Formula	Space group	System	Method	Remark	Result
Pt3Ni	P-6m2	-	r²SCAN+rVV10	doubtful: the run may have ended in a false, metastable or unconverged electronic or spin state	near-Fermi-level density of states (DOS, window half-width ≈ 0.4 eV) 1.117 states/eV per atom; degree of spin polarisation around EF -42.44 %; maximum atom-resolved spin moment 1.122 μB
Sc3As2Se	Immm	-	r2SCAN	-	ε″ (interband, 3 eV) 11; ε″ (interband, 5 eV) 8.8
ZrPd3	Pm-3m	-	r²SCAN-L	-	near-Fermi-level density of states (DOS, window half-width ≈ 0.2 eV) 0.487 states/eV per atom; ⟨vF⟩ 2.375 10⁵ m/s
LaP3O9·3H2O	P-6	-	r2SCAN	-	main component Vzz of the EFG tensor at La -4.34 ×10²¹ V/m²; EFG asymmetry parameter η at the La site 0.00; La NQCC (absolute value) 21.6 MHz; max. NQR freq. (La) 4.63 MHz; main component Vzz of the EFG tensor at H 4.01 ×10²¹ V/m²; EFG asymmetry parameter η at the H site 0.13
Fm-3m Al(111) on Fm-3m YH2(111)	-	-	r²SCAN+rVV10	-	work per unit area to separate the interface into two free surfaces 1.46 J/m^2; shortest film–substrate distance 2.09 angstrom; Φ(film) − Φ(substrate) 1.19 eV
CsBrO3	R3m	-	r2SCAN	-	C11 39.7 GPa; C12 13.1 GPa; C13 11.6 GPa; C33 28.0 GPa; C44 11.3 GPa; C14 -3.4 GPa
Au2ZnGa	P4/mmm	-	r2SCAN	-	ρλ product along the least favorable axis 11.1 ×10⁻¹⁶ Ω m²
Zn3Cu3S5Se	P1	-	PBEsol	-	near-Fermi-level density of states (DOS, window half-width ≈ 0.4 eV) 0.553 states/eV per atom
Gd2Mo3O12	P-421m	-	r²SCAN, with HSE06's ε∞	-	largest squared coupling factor of the longitudinal thickness mode 0.1 %; maximum longitudinal piezoelectric voltage coefficient 26.2 mV m/N; largest ratio of the squared effective piezoelectric coefficient e31,f to the absolute permittivity 0.4 GPa; k²_max (thickness-shear mode) 1.0 %
Zr3O3N2	Cm	F dopant on an O site, 2a position with (x, y, z) = (0.9, 0, 0.55)	HSE06	-	(+1/0) CTL above the VBM 3.84 eV; (+1/0) CTL below the CBM 0.04 eV
a-Y0.62Mg0.38O1.31	-	-	r²SCAN with HSE06's shift	a learned potential made the glass	calculated optical band gap Eg from the Tauc plot 4.893 eV; refractive index at 633 nm 1.915
SrPt2GaSn	P21/m	-	r2SCAN	-	Sn 5s PDOS per atom integrated over occupied states 1.5; tin 5s band centre (filled states only, Fermi level at zero) -7.83 eV; Sn 5p PDOS per atom integrated over occupied states 2.9; tin 5p band centre (filled states only, Fermi level at zero) -3.40 eV
YTaO4	Cmc21	-	r2SCAN	doubtful	electron effective mass 1.59 mₑ
LiCrGe2O6	P21/c	-	r²SCAN+U	-	VBM offset between the two spin channels 0.98 eV; width of the fully spin-polarized energy window above the CBM 0.31 eV
NaGeB3	Cmcm	H interstitial	the study of a defect (r²SCAN+rVV10, against HSE06's band edges)	-	defect formation energy at mid-gap under the most favorable growth conditions 2.18 eV
trigonal BaSi2	P-3m1	-3% uniaxial strain along [1-100], other dimensions held	MS-PBEl	-	near-Fermi-level density of states (DOS, window half-width ≈ 0.2 eV) 0.258 states/eV per atom; ⟨vF⟩ 5.690 10⁵ m/s; E(ε) − E(0) 9.591 meV per atom; σ (uniaxial, tension positive) -4.051 GPa
Pb2HgS3	C2/m	-	HSE06	-	calculated bandgap energy 1.17 eV
La3Ru2Ge4	C2/m	-	r2SCAN	-	C11 119 GPa; C12 78.8 GPa; C13 51.3 GPa; C22 147 GPa; C23 52.0 GPa; C33 184 GPa
Au8In3Sn	Cm	-	r2SCAN	-	C11 97.6 GPa; C12 85.9 GPa; C13 64.6 GPa; C22 112 GPa; C23 93.6 GPa; C33 113 GPa
calcite-type ZnCO3	-	F dopant on an O site	HSE06	-	(+1/0) CTL above the VBM 4.21 eV; (+1/0) CTL below the CBM 1.62 eV; (0/-1) CTL above the VBM 4.24 eV; (0/-1) CTL below the CBM 1.58 eV
Hf2(O2)(PO4)2	Cmce	-	r2SCAN	-	ρ_calc 5.62 g/cm3; decomposition energy ΔEd (compound minus competing phases) 60 meV per atom; energy of cohesion 6.26 eV/atom
GaAl2BSb4	Pm	-	r²SCAN+SOC	-	calculated bandgap energy 0.30 eV
Cs3Ni2F7	I4/mmm	-	r²SCAN+U	-	magnetic moment per atom 0.00 μB per atom
Ba6Te3SeS2	C2/m	Te-site vacancy, 2a position with (x, y, z) = (0, 0, 0)	r²SCAN+rVV10 with HSE06 band edges	further charges may be stable	zero-phonon line (ZPL) for hole capture at q = +1 1.35 eV; relaxation energy for hole capture in charge state +1 0.59 eV; mean phonon energy ħω for hole capture at q = +1 14 meV; Huang–Rhys factor (lower bound) for hole capture in the +1 charge state 42.6; classical barrier for nonradiative hole capture in charge state +1 0.25 eV; PL band maximum ħω_max for radiative capture of a VBM hole in charge state +1 0.76 eV
Zr5CoRu4	P4/mmm	-	r2SCAN	-	C11 336 GPa; C12 99.7 GPa; C13 107 GPa; C33 301 GPa; C44 69.2 GPa; C66 66.6 GPa
GeP	P-3m1	-	optB88-vdW	-	bulk modulus K 37 GPa
UIr2Zn20	Fd-3m	-	r2SCAN	-	N_6d(EF) of U in states/(eV·U atom) 0.47; N_5f(EF) of U in states/(eV·U atom) 1.81; N_5d(EF) of Ir in states/(eV·Ir atom) 0.20; N_3d(EF) of Zn in states/(eV·Zn atom) 0.005
Y2AgIn2	C2/m	-	r2SCAN	-	DOS at EF 0.53 per eV per atom
PbZn5Se4Te2	P3m1	-	SG4	-	average volume per atom 26.4 Å^3/atom
TlPb2NpO8	Cmmm	-	r2SCAN	-	ρλ product along the least favorable axis 81.4 ×10⁻¹⁶ Ω m²; transport spin polarization Pt 10 %
BaPd2As2	P4/mmm	-	r2SCAN	-	shear elastic modulus 29.2 GPa; elastic modulus 76.0 GPa; Poisson ratio (ν) 0.30; ρ_calc 7.45 g/cm3; bulk modulus 61.3 GPa; A^U 0.58
C9H7FO2S	P-1	-	r²SCAN+rVV10	-	average volume of carbon atoms by Bader partitioning 11.1 Å^3; average volume of hydrogen atoms by Bader partitioning 5.7 Å^3; average volume of oxygen atoms by Bader partitioning 18.8 Å^3; average volume of sulfur atoms by Bader partitioning 6.8 Å^3; average volume of fluorine atoms by Bader partitioning 15.1 Å^3